First-principles data

PBEsol+DMFT at 600 K with a fixed double counting predicts that cubic Au2MnAl (space group #225) has a magnetic ions' share of the states at the poorer edge of the gap by DMFT, taken as 0 if there is no gap or a wide band sets it of 0.00 % and a mean lasting moment of the Mn atoms by DMFT of 3.69 μB.